Calculated properties

- La2ZnMnO6 (P21/c), at 300 K: r2SCAN+U median phonon mean free path for heat conduction 29 nm, median speed of heat-carrying phonons 2.9 km/s, median phonon scattering time for heat-carrying modes 8.7 ps
- KFeBr3 (Pnma, orthorhombic), at 300 kelvin: r2SCAN+U+rVV10 median phonon mean free path for heat conduction 8.5 nm, median speed of heat-carrying phonons 1.6 km/s, median phonon scattering time for heat-carrying modes 4.8 ps
- CuNiInF6 (P-31c, trigonal), at 300 kelvin: r2SCAN+U median phonon mean free path for heat conduction 3.5 nm, median speed of heat-carrying phonons 1.8 km/s, median phonon scattering time for heat-carrying modes 1.7 ps
- Sr2Zn2O2TeSe (P3m1, trigonal), at 300 kelvin: r²SCAN median phonon mean free path for heat conduction 18 nm, median speed of heat-carrying phonons 2.0 km/s, median phonon scattering time for heat-carrying modes 9.5 ps
- CsH3P2O6 (P-1, triclinic), at 300 kelvin: r²SCAN median phonon mean free path for heat conduction 3.8 nm, median speed of heat-carrying phonons 1.6 km/s, median phonon scattering time for heat-carrying modes 2.8 ps
- Nb2Ru3Sn2 (R3m, rhombohedral), at 300 kelvin: r²SCAN median phonon mean free path for heat conduction 48 nm, median speed of heat-carrying phonons 2.8 km/s, median phonon scattering time for heat-carrying modes 14 ps
- ordered SrSe0.25S0.75 (P4/mmm, tetragonal), at 300 kelvin: r2SCAN+rVV10 median phonon mean free path for heat conduction 40 nm, median speed of heat-carrying phonons 2.4 km/s, median phonon scattering time for heat-carrying modes 16 ps
- Sr2SnSe3F2 (Pnma, orthorhombic), at 300 kelvin: r²SCAN median phonon mean free path for heat conduction 12 nm, median speed of heat-carrying phonons 1.9 km/s, median phonon scattering time for heat-carrying modes 6.6 ps
- wurtzite GaSb (P63mc), at 600 K: r2SCAN+rVV10 median phonon mean free path for heat conduction 100 nm, median speed of heat-carrying phonons 2.2 km/s, median phonon scattering time for heat-carrying modes 55 ps
- Ba2CaB2S6 (C2/m, monoclinic), at 300 kelvin: r²SCAN median phonon mean free path for heat conduction 20 nm, median speed of heat-carrying phonons 2.2 km/s, median phonon scattering time for heat-carrying modes 7.8 ps
- Ba3Sn2 (P4_32_12, tetragonal), at 600 kelvin: r²SCAN median phonon mean free path for heat conduction 9.6 nm, median speed of heat-carrying phonons 1.6 km/s, median phonon scattering time for heat-carrying modes 5.1 ps
- Mn2Ge (P63/mmc), at 300 K: r²SCAN median phonon mean free path for heat conduction 7.3 nm, median speed of heat-carrying phonons 2.4 km/s, median phonon scattering time for heat-carrying modes 3.1 ps
- Cu3TaTe2S2 (Cmm2, orthorhombic), at 300 kelvin: r²SCAN median phonon mean free path for heat conduction 67 nm, median speed of heat-carrying phonons 1.8 km/s, median phonon scattering time for heat-carrying modes 37 ps
- Sn2S3 (P21/m), at 600 K: r2SCAN+rVV10 median phonon mean free path for heat conduction 9.8 nm, median speed of heat-carrying phonons 2.0 km/s, median phonon scattering time for heat-carrying modes 5.2 ps
- Sr5Al2As6 (Pbam, orthorhombic), at 300 kelvin: r2SCAN+rVV10 median phonon mean free path for heat conduction 32 nm, median speed of heat-carrying phonons 2.5 km/s, median phonon scattering time for heat-carrying modes 12 ps
- Ba3MnNb2O9 (P-3m1, trigonal), at 300 kelvin: r2SCAN+U median phonon mean free path for heat conduction 10 nm, median speed of heat-carrying phonons 2.7 km/s, median phonon scattering time for heat-carrying modes 4.6 ps
- CaZrS3 (Pnma), at 300 K: r²SCAN median phonon mean free path for heat conduction 16 nm, median speed of heat-carrying phonons 2.7 km/s, median phonon scattering time for heat-carrying modes 5.2 ps
- Sr3ScCrO6 (R-3c, rhombohedral), at 300 kelvin: r2SCAN+U median phonon mean free path for heat conduction 20 nm, median speed of heat-carrying phonons 3.4 km/s, median phonon scattering time for heat-carrying modes 6.6 ps
- YInSeS (R3m, rhombohedral), at 300 kelvin: r2SCAN+rVV10 median phonon mean free path for heat conduction 4.5 nm, median speed of heat-carrying phonons 1.8 km/s, median phonon scattering time for heat-carrying modes 3.5 ps
- SrPdIrO6 (P-31c), at 600 K: r²SCAN median phonon mean free path for heat conduction 11 nm, median speed of heat-carrying phonons 2.4 km/s, median phonon scattering time for heat-carrying modes 5.0 ps
- Zr2S (Pnnm), at 600 K: r²SCAN median phonon mean free path for heat conduction 28 nm, median speed of heat-carrying phonons 3.0 km/s, median phonon scattering time for heat-carrying modes 9.4 ps
- Na2ZnO2 (P21/c), at 300 K: r²SCAN median phonon mean free path for heat conduction 17 nm, median speed of heat-carrying phonons 2.7 km/s, median phonon scattering time for heat-carrying modes 5.5 ps
- RbPbIO6 (P6322), at 600 K: r²SCAN median phonon mean free path for heat conduction 8.8 nm, median speed of heat-carrying phonons 2.0 km/s, median phonon scattering time for heat-carrying modes 4.7 ps
- V2O3(SeO4)2 (C2/c, monoclinic), at 300 kelvin: r²SCAN median phonon mean free path for heat conduction 24 nm, median speed of heat-carrying phonons 2.5 km/s, median phonon scattering time for heat-carrying modes 8.0 ps
- Ti3NbN4 (Pm-3m, cubic), at 300 kelvin: r²SCAN median phonon mean free path for heat conduction 150 nm, median speed of heat-carrying phonons 4.2 km/s, median phonon scattering time for heat-carrying modes 39 ps
- ordered Ga1.5Al0.5O3 (P-1, triclinic), at 600 kelvin: r²SCAN median phonon mean free path for heat conduction 41 nm, median speed of heat-carrying phonons 4.1 km/s, median phonon scattering time for heat-carrying modes 8.1 ps
- TlAgThSe3 (Cmcm, orthorhombic), at 300 kelvin: r2SCAN+rVV10 median phonon mean free path for heat conduction 3.5 nm, median speed of heat-carrying phonons 1.2 km/s, median phonon scattering time for heat-carrying modes 3.2 ps
- Mg2TaN3 (Cmc2_1, orthorhombic), at 300 kelvin: r²SCAN median phonon mean free path for heat conduction 190 nm, median speed of heat-carrying phonons 3.3 km/s, median phonon scattering time for heat-carrying modes 55 ps
- Ce2N2Se (P-3m1), at 600 K: r²SCAN median phonon mean free path for heat conduction 20 nm, median speed of heat-carrying phonons 2.5 km/s, median phonon scattering time for heat-carrying modes 7.8 ps
- Ti2ZnN MAX phase, at 600 kelvin: r²SCAN median phonon mean free path for heat conduction 9.1 nm, median speed of heat-carrying phonons 3.7 km/s, median phonon scattering time for heat-carrying modes 2.4 ps
- NiAs-type CuSn (P63/mmc), at 300 K: r²SCAN median phonon mean free path for heat conduction 21 nm, median speed of heat-carrying phonons 1.9 km/s, median phonon scattering time for heat-carrying modes 9.3 ps
- Ba(N3)Cl (P2_1/m, monoclinic), at 300 kelvin: r²SCAN median phonon mean free path for heat conduction 13 nm, median speed of heat-carrying phonons 2.1 km/s, median phonon scattering time for heat-carrying modes 5.7 ps